DFT results

* orthorhombic Ni<sub>4</sub>Fe (space group Immm): PBEsol+DMFT theoretical electronic band gap 0.00 eV
* monoclinic GaAuS<sub>2</sub> (space group Cc), Ga-on-S antisite, Wyckoff position 4a at (0.17, 0.38, 0.18), chemical potentials most favourable to the defect: r2SCAN with HSE06 band edges (remark: further charges may be stable) ΔH<sub>f</sub> (E<sub>F</sub> = E<sub>VBM</sub> + E<sub>g</sub>/2) 3.74 eV
* CaAlO(BO3) (space group Ccc2), at 600 K: r2SCAN cubic anharmonic force as a percentage of the harmonic force at classical thermal displacements 19, percent 4-phonon contribution to τ⁻¹ of heat-carrying phonons 24, Wigner coherence term as a percentage of total κ<sub>L</sub> 32
* orthorhombic Pt<sub>3</sub>MgCa<sub>3</sub> (space group Cmcm): r2SCAN ρλ along the worst axis 24.8 ×10⁻¹⁶ Ω m²
* trigonal Pb<sub>2</sub>MgSe<sub>3</sub>(10-10) surface (space group P-3m1), film 3.6 angstroms in thickness: WC (remark: doubtful: it includes the strain energy of another functional's geometry) surface formation energy 0.60 J m⁻²
* tetragonal SnMg<sub>2</sub>SiAs<sub>4</sub> (space group I-4), temperature: 300: Boltzmann equation in PET-MAD, on a structure that the potential relaxed and DFT didn't mean lattice thermal conductivity κ<sub>L</sub> at 300 K (BTE, machine learning potential) 15.49 W m-1 K-1, MLIP-BTE lattice thermal conductivity κ<sub>L</sub> in the best-conducting direction at 300 K 15.72 W m-1 K-1, smallest eigenvalue of κ<sub>lat</sub> (ML potential, phonon BTE, T = 300 K) 15.38 W m-1 K-1, κ<sub>ph</sub> anisotropy ratio (max/min, 300 K, MLFF + BTE) 1.02, mean phonon thermal conductivity κ<sub>ph</sub> at 300 K for isotopically pure material (Boltzmann transport, machine-learned force field) 15.90 W m-1 K-1, MLIP-BTE average phonon linewidth normalized by frequency at 300 K 0.60 %
* trigonal AlSiO<sub>3</sub> (space group P-31m), (0001) in-plane biaxial strain of +1%: vdW-DF2 atomic volume 11.6 A^3/atom
* tetragonal IrBa<sub>2</sub>O<sub>4</sub> (space group I4/mmm): HSEsol density of states N(E) averaged over approximately E<sub>F</sub> ± 0.4 eV 0.360 states/eV per atom
* NbSe5 (space group Cmcm): r2SCAN+rVV10 CIELAB lightness L* 68, redness (a*) 1, CIE 1976 b* coordinate 9, C*<sub>ab</sub> 9
* hexagonal RhCaP (space group P-6m2): LDA lowest zone-center optical phonon frequency (negative if imaginary) 156.2 1/cm
* Ni3InN (space group Pm-3m), holes: HSE06 + spin-orbit coupling maximum S²σ/τ at 300 K 2.3 ×10¹⁰ W/(m K² s), maximum S²σ/τ at 600 K 8.2 ×10¹⁰ W/(m K² s), maximum S²σ/τ at 900 K 15 ×10¹⁰ W/(m K² s)
* orthorhombic PtTa (space group Pmma): TM theoretical electronic band gap 0.00 eV; vs expt.: PtTa (phase not stated): band gap 0 eV (a metal, no gap)
* monoclinic In<sub>3</sub>BiS<sub>4</sub> (space group Cc), holes: r2SCAN + spin-orbit coupling (remark: The undoped crystal's own electrons and holes change the coefficient by 10 μV/K or more up to 10¹⁸ per cm³ at 600 K and up to 10¹⁹ at 900 K, and the second set's often at heavier doping and lower temperature too. Those values, of which some even have their sign reversed, hang on the gap, and on giving electrons and holes the same relaxation time. r2SCAN usually makes a gap too narrow. HSE06 gives these bands a gap of 1.05 eV) Seebeck coefficient at 900 K and a carrier concentration of 1e+18 cm⁻³ -275 uV/K, Seebeck coefficient at 900 K and a carrier concentration of 1e+19 cm⁻³ 437 uV/K, Seebeck coefficient at 900 K and a carrier concentration of 1e+20 cm⁻³ 319 uV/K, Seebeck coefficient at 900 K and a carrier concentration of 1e+21 cm⁻³ 125 uV/K
* La5Ru2In (space group I4/mcm): r2SCAN ω<sub>p</sub> 2.26 eV, root-mean-square Fermi velocity 2.47 ×10⁵ m/s, interconnect figure of merit ρλ 25.9 ×10⁻¹⁶ Ω m², ħω_p,min 1.91 eV, maximum plasma energy ħω_p 2.42 eV, resistivity–mean free path product along the best axis 22.6 ×10⁻¹⁶ Ω m²
* monoclinic HfFeKS<sub>3</sub> (space group P2<sub>1</sub>/m): HSE06 theoretical electronic band gap 1.08 eV
* rhombohedral Y<sub>8</sub>CAs<sub>3</sub>Se<sub>4</sub> (space group R-3m): r2SCAN formation energy -1.82 eV/atom